Task: estimate the PBEsol+DMFT result for Ag2Co5Ir (Amm2, #38) (+1% axial strain in the [001] direction).
Answer: highest long-lived on-site d-electron moment in the paramagnetic (PM) phase 1.582 μB and maximum instantaneous local moment of a d shell 1.850 μB